ordered Mg<sub>0.25</sub>Hg<sub>0.5</sub>Zn<sub>0.25</sub>Se [I-42m], bands: hse06, direction: fastest, kelvin: 300, field: 100, length: 50, screening: 0.189 by ensemble Monte Carlo (on r2SCAN's valleys corrected by HSE06, with an input set by hand) (remark: with an input chosen by hand) -> mean velocity of electrons over their first 50 nm at 100 kV/cm 2.43 10⁷ cm/s, electron mobility along the field by Monte Carlo 310 cm²/(V s)